With r2SCAN, we obtain for the Ni-Rh-Cu compound NiRh2Cu (space group No. 99) a nickel 3d occupation number per atom of 8.8, an occupied Ni 3d band centre relative to EF of -1.97 eV, a rhodium 4d occupation number per atom of 8.2, an occupied Rh 4d band centre relative to EF of -3.05 eV, a copper 3d occupation number per atom of 9.7 and an occupied Cu 3d band centre relative to EF of -2.78 eV.
With r²SCAN+rVV10, we obtain for C6H8CuIN2 (space group No. 14) a carbon 2p occupation number per atom of 2.6, a band center ε_2p − E_VBM of occupied C states of -6.59 eV, an iodine 5p occupation number per atom of 5.5 and a band center ε_5p − E_VBM of occupied I states of -3.10 eV.
Calculations on half-Heusler HfPtGe (space group No. 216) with r2SCAN yield a germanium 4p occupation number per atom of 3.1 and a band center ε_4p − E_VBM of occupied Ge states of -3.07 eV.
Calculations on MnV4Se8 (space group F-43m) with r2SCAN yield a manganese 3d occupation number per atom of 5.3, a band center ε_3d − E_VBM of occupied Mn states of -2.95 eV, a vanadium 3d occupation number per atom of 3.7, a band center ε_3d − E_VBM of occupied V states of -2.07 eV, a selenium 4p occupation number per atom of 4.6 and a band center ε_4p − E_VBM of occupied Se states of -3.04 eV.
Calculations on NpC (neptunium carbide) (space group No. 166) with r2SCAN yield a neptunium 6d occupation number per atom of 2.4, a neptunium 5f occupation number per atom of 3.7, an occupied Np 5f band centre relative to EF of -1.11 eV, a carbon 2p occupation number per atom of 2.9 and an occupied C 2p band centre relative to EF of -1.93 eV.
Calculations on TlNO2 (space group No. 152) with r2SCAN yield an oxygen 2p occupation number per atom of 4.4 and a band center ε_2p − E_VBM of occupied O states of -4.18 eV.
With r2SCAN, we obtain for the Zr-Pd-Sn compound Zr4PdSn (space group No. 124) a tin 5p occupation number per atom of 3.0 and an occupied Sn 5p band centre relative to EF of -2.92 eV.
With r²SCAN+rVV10, we obtain for SnTe2Se6 (space group No. 12) a selenium 4p occupation number per atom of 4.4 and a band center ε_4p − E_VBM of occupied Se states of -2.58 eV.
Calculations on the Rh-Pd-Pt compound Rh4PdPt3 (space group No. 12) with r2SCAN yield a rhodium 4d occupation number per atom of 8.2, an occupied Rh 4d band centre relative to EF of -2.78 eV, a palladium 4d occupation number per atom of 9.2, an occupied Pd 4d band centre relative to EF of -3.32 eV, a platinum 5d occupation number per atom of 8.8 and an occupied Pt 5d band centre relative to EF of -3.84 eV.
With r2SCAN, we obtain for the Ba-Pt-Zn compound Ba2Pt3Zn6 (space group No. 189) a barium 5p occupation number per atom of 6.0, an occupied Ba 5p band centre relative to EF of -13.35 eV, a platinum 5d occupation number per atom of 9.5, an occupied Pt 5d band centre relative to EF of -3.02 eV, a zinc 3d occupation number per atom of 10 and an occupied Zn 3d band centre relative to EF of -7.39 eV.
Calculations on K4Y3ScS8 (space group R-3m) with r²SCAN+rVV10 yield a potassium 3p occupation number per atom of 6.0, a band center ε_3p − E_VBM of occupied K states of -12.81 eV, an yttrium 4d occupation number per atom of 1.8, a scandium 3d occupation number per atom of 1.5, a sulfur 3p occupation number per atom of 5.0 and a band center ε_3p − E_VBM of occupied S states of -1.53 eV.
With r²SCAN+rVV10, we obtain for PuS2Cl2 (space group C2/m) a plutonium 6d occupation number per atom of 2.2, a plutonium 5f occupation number per atom of 5.1, a band center ε_5f − E_VBM of occupied Pu states of -1.30 eV, a sulfur 3p occupation number per atom of 4.1, a band center ε_3p − E_VBM of occupied S states of -2.76 eV and a chlorine 3p occupation number per atom of 5.3.